r2SCAN+U run on ZnCo2SbO6 (P1, No. 1), 300 K finished: lattice thermal conductivity within one 100 nm grain (a) = 4.4 W/(m K), lattice thermal conductivity within one 100 nm grain (b) = 4.6 W/(m K), lattice thermal conductivity within one 100 nm grain (c) = 3.8 W/(m K)
r2SCAN+rVV10 run on Cs3TaSe4 (Pnma, No. 62) finished: energy above hull = 0.0 meV/atom, cohesive energy = 4.09 eV/atom, density = 4.79 g/cm³, formation energy with spin-orbit coupling = -1.406 eV/atom
r2SCAN+rVV10 run on WMo3Te4S4 (P-6m2, No. 187) finished: states at Fermi level with spin-orbit coupling = 0.12 per eV per atom
PBEsol+D3(BJ) run on Zn5Ag3Al4 (Cm) finished: density of states within about 0.4 eV of the Fermi level = 0.257 states/eV per atom